First-principles data

When Pb<sub>4</sub>SSe<sub>3</sub> (P4/mmm) is calculated with HSEsol, the calculated band gap is 0.60 eV. When C15H13NO4 (P-1) is calculated with HSE06 hybrid DFT, the calculated band gap is 3.51 eV. We ran HSE06 hybrid DFT on Ba8PbGeP2 (P4/mmm) (1 + 1 superlattice) and found that its calculated band gap is 0.00 eV. We ran WC on Mo3W2Al (P4/mmm) and found that its calculated band gap is 0.00 eV. When La<sub>6</sub>N<sub>4</sub>P (Cmcm) is calculated with HSE06 hybrid DFT, the calculated band gap is 0.00 eV. We ran HSE06 hybrid DFT on C<sub>12</sub>H<sub>17</sub>NS<sub>2</sub> (P2<sub>1</sub>) and found that its calculated band gap is 3.92 eV. We ran HSE06 hybrid DFT on BeSO4 (I-4) and found that its calculated band gap is 9.10 eV. When CoDySi<sub>2</sub> (Cmcm) is calculated with r2SCAN meta-GGA (remark: 4f levels left out), the calculated band gap is 0.00 eV. When CHf<sub>2</sub>N<sub>2</sub>Ti (I4mm) is calculated with HSE06 hybrid DFT, the calculated band gap is 0.00 eV. When C<sub>8</sub>H<sub>8</sub>BrNSe<sub>2</sub> (P2<sub>1</sub>) is calculated with HSE06+D3(BJ), the calculated band gap is 2.03 eV. When unstrained YN (Fm-3m) is measured, the band gap is 1.5 eV. When rock salt yttrium nitride (+1.5% [001] uniaxial strain) is calculated with QSGW, the calculated band gap is 1.37 eV. We ran HSE06 hybrid DFT on Co<sub>2</sub>Fe<sub>2</sub>Ge (R-3m) and found that its calculated band gap is 0.00 eV. When Ba<sub>4</sub>NTe (C2/c) is calculated with HSE06 hybrid DFT, the calculated band gap is 0.00 eV. We ran HSE06 hybrid DFT on K2PuHfTe4 (P2/m) and found that its calculated band gap is 0.00 eV. When C<sub>18</sub>H<sub>14</sub>N<sub>4</sub>O<sub>6</sub>Zn (P-1) is calculated with HSE06 hybrid DFT, the calculated band gap is 2.14 eV. We ran HSE06 hybrid DFT on Na<sub>3</sub>BO<sub>3</sub> (sodium orthoborate) (P2<sub>1</sub>/c) and found that its calculated band gap is 4.83 eV. We ran HSE06 hybrid DFT on a random alloy of Si1.5Ge0.5ON2 (Cmc21) and found that its calculated band gap is 5.90 eV. We ran LC-ωPBE on F<sub>6</sub>Li<sub>2</sub>MoNa (R-3) (-3% [0001] uniaxial strain) and found that its calculated band gap is 10.77 eV. When CeCs<sub>2</sub>I<sub>6</sub>Li (Fm-3m) is calculated with HSE06 hybrid DFT, the calculated band gap is 4.04 eV. We ran HSE06 hybrid DFT on a random solid solution of Cu<sub>2</sub>Cd<sub>0.333</sub>Mg<sub>0.667</sub>SiSe<sub>4</sub> (Pmn2<sub>1</sub>) and found that its calculated band gap is 1.91 eV. When Al<sub>3</sub>InLa<sub>4</sub> (C2/m) is calculated with r2SCAN meta-GGA, the calculated band gap is 0.00 eV. When LiPbRbSe<sub>2</sub> (C2/m) is calculated with HSE06 hybrid DFT, the calculated band gap is 2.06 eV. We ran mBJ on Ag<sub>2</sub>GeS<sub>2</sub>Se<sub>2</sub>Zn (C2) and found that its calculated band gap is 1.24 eV. We ran HSE06 hybrid DFT on GeK<sub>2</sub>Na<sub>2</sub>O<sub>4</sub> (C2/m) and found that its calculated band gap is 2.30 eV.